Calculated properties

PBEsol predicts that FeCoGa2 (C2/m) has a unit cell volume of 91.99 Å³ and a number of atoms in the cell of 8.
MACE-MPA-0 (machine-learned potential) gives HfSnS4 (Cmmm) a volume of the unit cell (Z = 2) of 275.8 Å³.
r2SCAN gives YSc2Bi2Te (P63/mmc) a volume of the unit cell of 337.9 Å³ and a number of atoms in the cell of 12.
OFR2 predicts that TiSi3C4 (R3m) has a unit-cell volume (hexagonal axes, 24 atoms) of 265.3 Å³.
PBE predicts that Zr3CN2 (Immm) has a volume of the conventional unit cell of 149.5 Å³ and a number of formula units Z of 2.
PBE gives Sr2ZrCAs4 (C2/m) a unit cell volume of 347.7 Å³, a number of formula units Z of 2 and a volume per atom of 21.73 Å³.
MS2 predicts that LiBeP (P-6m2) has a conventional cell volume of 44.35 Å³, a number of formula units Z of 1 and a volume per atom of 14.78 Å³.
r²SCAN+rVV10 gives chalcopyrite AgInS2 a cell volume (Z = 4) of 387.8 Å³ and a volume per atom of 24.24 Å³.
PBEsol gives Ga5NP3As (Imm2) a unit cell volume (Z = 2) of 370.5 Å³.
r2SCAN predicts that Co4Ru2OsGa5 (P4/mmm) has a unit cell volume of 147.7 Å³ and a number of formula units Z of 1.
HSE06 gives Rh10SiGe5 (Pm) a unit cell volume of 221.2 Å³ and a number of atoms in the cell of 16.
r2SCAN gives SrPt2Al9 (I4_1/amd) a unit cell volume of 829.0 Å³ and a number of atoms in the cell of 48.
HSE06 gives ErBiW2O9 (Pnma) a cell volume (52 atoms) of 707.2 Å³.
r²SCAN+rVV10 gives BaCuNbSe4 (I-4) a unit cell volume (Z = 2) of 371.8 Å³.
r2SCAN predicts that Gd2CI (P6_3/mmc) has a cell volume (8 atoms) of 188.7 Å³.
PET-OMat-S (machine-learned potential) predicts that TiTaGe2 (Amm2) (remark: doubtful) has a cell volume V (8 atoms) of 133.9 Å³.